Within r2SCAN+U+rVV10, (NH4)2FeCl5·H2O in Pnma is found to have a cell volume V of 908.2 Å³ and a number of atoms in the cell of 76.

rhombohedral CdSc2O4 in R3m was studied in GGA-PBEsol, where its cell volume V (hexagonal axes) equals 276.0 Å³ and its number of atoms in the cell equals 21.

orthorhombic Fe2MgO4 in Imma was studied in r2SCAN+U, where its cell volume V equals 294.0 Å³, its number of formula units Z equals 4 and its volume per atom equals 10.50 Å³.

tetragonal GaAuTe2 in I-42d was studied in HSE06 hybrid DFT, where its cell volume V equals 479.1 Å³, its number of formula units Z equals 4 and its volume per atom equals 29.94 Å³.

orthorhombic Ga2Pd5Ge in Pbam was studied in r2SCAN meta-GGA, where its cell volume V (Z = 2) equals 237.1 Å³ and its volume per atom equals 14.82 Å³.

triclinic CdZnZr4O in P-1 was studied in r2SCAN meta-GGA, where its cell volume V equals 258.9 Å³ and its number of formula units Z equals 2.

Within PET-OMat-S+D3(BJ) (machine-learned potential), monoclinic Mn3Ca2O8 in C2/m (remark: not the ground state) is found to have a cell volume V (Z = 2) of 306.5 Å³.

HfZn3 in Imma was studied in r2SCAN meta-GGA, where its cell volume V equals 255.7 Å³ and its number of atoms in the cell equals 16.

orthorhombic Y8C2BiAs3 in Amm2 was studied in r2SCAN+SOC, where its cell volume V (28 atoms) equals 675.5 Å³.

Within rigid-ion Morse (force field), orthorhombic SnGe2O6 in C222 is found to have a cell volume V (Z = 2) of 345.7 Å³.

MgNb2O4 in Imm2 was studied in r2SCAN meta-GGA, where its cell volume V (28 atoms) equals 311.4 Å³.

monoclinic Ti3ZrO8 in Cm was studied in GGA-PBE, where its cell volume V equals 309.6 Å³ and its number of formula units Z equals 2.

monoclinic ZnFe6Ge in P2/m was studied in GGA-PBE, where its cell volume V equals 98.24 Å³ and its number of atoms in the cell equals 8.

Within GGA-PBEsol, La2Au in R-3m is found to have a cell volume V (hexagonal axes, 9 atoms) of 277.2 Å³ and a volume per atom of 30.80 Å³.

tetragonal GaLiS2 in I-42d was studied in vdW-DF3-opt2, where its cell volume V (Z = 4) equals 318.0 Å³.

tetragonal LuOCl in P4/nmm was studied in HSE06 hybrid DFT, where its cell volume V equals 112.9 Å³, its number of formula units Z equals 2 and its volume per atom equals 18.82 Å³.

Within r2SCANh, tetragonal TaAuSr2O6 in I4/m is found to have a cell volume V (Z = 2) of 271.6 Å³.

tetragonal Sc2BiGeO2 in P4/nmm was studied in GGA-PBEsol, where its cell volume V equals 211.2 Å³ and its number of formula units Z equals 2.

orthorhombic SnTiO3 in Pnma was studied in GGA-PBE, where its cell volume V (Z = 4) equals 279.8 Å³.

Within GGA-PBEsol, rhombohedral BiSe3 in R3m is found to have a cell volume V (hexagonal axes, 12 atoms) of 295.6 Å³ and a volume per atom of 24.63 Å³.

L12 Pd3Fe was studied in vdW-DF2, where its cell volume V (Z = 1) equals 64.72 Å³.

NbC6 in P6/mmm was studied in r2SCAN meta-GGA, where its cell volume V (Z = 1) equals 62.72 Å³.

Within PET-OMat-S (machine-learned potential), monoclinic TiRuBi2O6 in C2/m is found to have a cell volume V of 257.1 Å³ and a number of atoms in the cell of 20.

Within r2SCAN+U, monoclinic IrMnCa2O6 in P2_1/m is found to have a cell volume V of 227.6 Å³ and a number of formula units Z of 2.